DFT results

With r²SCAN, we obtain for monoclinic CaMo2O7 [#4] (remark: signs depend on the cell's orientation) an electronic contribution to the electro-optic coefficient r61 of 0.20 pm/V, an electronic contribution to the electro-optic coefficient r43 of -0.01 pm/V, an electronic contribution to the electro-optic coefficient r12 of 0.19 pm/V, an electronic contribution to the electro-optic coefficient r63 of -0.05 pm/V, an electronic contribution to the electro-optic coefficient r22 of 0.03 pm/V and an electronic contribution to the electro-optic coefficient r41 of -0.06 pm/V.
Calculations on triclinic SrAsO3 [#1] with r²SCAN (remark: signs depend on the cell's orientation) yield an electronic contribution to the electro-optic coefficient r41 of -0.72 pm/V, an electronic contribution to the electro-optic coefficient r52 of -0.72 pm/V, an electronic contribution to the electro-optic coefficient r63 of -0.75 pm/V, an electronic contribution to the electro-optic coefficient r32 of 0.22 pm/V, an electronic contribution to the electro-optic coefficient r62 of -0.37 pm/V and an electronic contribution to the electro-optic coefficient r11 of -0.08 pm/V.
Calculations on tetragonal Zn2SnGeN4 [#82] with r²SCAN (remark: signs depend on the cell's orientation) yield an electronic contribution to the electro-optic coefficient r51 of 0.52 pm/V, an electronic contribution to the electro-optic coefficient r13 of 0.52 pm/V, an electronic contribution to the electro-optic coefficient r63 of 0.16 pm/V and an electronic contribution to the electro-optic coefficient r41 of 0.16 pm/V.
Calculations on triclinic FeGe4P4 [#1] with r²SCAN (remark: signs depend on the cell's orientation) yield an electronic contribution to the electro-optic coefficient r22 of 1.94 pm/V, an electronic contribution to the electro-optic coefficient r11 of 1.11 pm/V, an electronic contribution to the electro-optic coefficient r33 of 0.82 pm/V, an electronic contribution to the electro-optic coefficient r12 of 0.62 pm/V, an electronic contribution to the electro-optic coefficient r32 of 0.48 pm/V and an electronic contribution to the electro-optic coefficient r61 of 0.61 pm/V.